DFT results

| crystal | space group | method | remark | result |
|---|---|---|---|---|
| Pb7STe6 | R-3m | PBEsol | - | K_0 47 GPa |
| Sc8GeAs5 | I-4 | r2SCAN | - | DOS(E_F) 0.62 per eV per atom |
| VNb3RbCl11 | Pnma | HSE06 | - | maximum absolute local magnetic moment on V (atomic-sphere integration) 2.46 μB; maximum absolute local magnetic moment on Nb (atomic-sphere integration) 0.22 μB |
| Ta3Hg | Pm-3n | SevenNet-l3i5 (machine-learned potential) | without LO-TO splitting | highest optical phonon frequency at Γ 173 cm-1 |